DFT results

Crystal	Symmetry	System	Theory	Remark	Result
ordered In₀.₇₅Ga₀.₂₅P	P4̄3m	small hole polaron	r2SCAN	no self-trapped carrier was found	E_trap 0.00 eV
InGa2N3	Cmc21	self-trapped hole	r2SCAN	no self-trapped carrier was found	E_trap 0.00 eV
Cu₂HfTe₂S	C2/m	electron self-trapping	r2SCAN	no self-trapped carrier was found	E_trap 0.00 eV
Sr₃Sc₂O₆	I4/mmm	electron self-trapping	r2SCAN	-	E_trap 0.25 eV; trap level below the conduction band edge 1.09 eV; strain energy of the distorted lattice 0.84 eV
Nb₃Sb₂Te₅	I4̄3m	electron self-trapping	r2SCAN	no self-trapped carrier was found	E_trap 0.00 eV
wurtz-stannite Cu₂HgSiS₄	-	electron self-trapping	r2SCAN	no self-trapped carrier was found	E_trap 0.00 eV
CaGa₂Se₄	I422	electron self-trapping	r2SCAN+rVV10	no self-trapped carrier was found	E_trap 0.00 eV
NaGaO2	Pna21	self-trapped electron	r2SCAN	no self-trapped carrier was found	E_trap 0.00 eV
Sr₂Ca(BO₃)₂	R3̄m	small hole polaron	r2SCAN	The perfect crystal gains by a distortion that a defect or a carrier set off in another calculation, so it is probably unstable at 0 K, and these numbers are for the undistorted form	E_trap 0.46 eV; Et − Ev 1.73 eV; strain energy of the distorted lattice 1.27 eV
C₂H₉BKN	P2₁/c	small hole polaron	r2SCAN+rVV10	-	E_trap 0.76 eV; Et − Ev 1.60 eV; strain energy of the distorted lattice 0.84 eV; migration barrier 0.28 eV
AgNb(PO4)2	C2/m	self-trapped hole	r2SCAN	-	E_trap 0.60 eV; Et − Ev 1.27 eV; strain energy of the distorted lattice 0.67 eV; migration barrier 0.14 eV
BiSb3Te6	R-3m	self-trapped hole	r2SCAN+rVV10	no self-trapped carrier was found	E_trap 0.00 eV